Simulation summary

formula  theory  remark  material density [g/cm³]
non-crystalline Al₀.₉Si₀.₁ON₀.₃₇  r2SCAN+rVV10  a learned potential made the glass  3.08